Computed values

HSE06 run on Sr2Ga3 (Fdd2), (100) surface, 15.6 Å film (remark: doubtful: it includes the strain energy of another functional's geometry) finished: surface energy γ = 0.7 J/m^2
r2SCAN+rVV10 run on GaHg2CuTe4(001) surface (I-42m), a half-occupied layer of Hg termination above 2 Te finished: surface energy γ = 0.3 J/m^2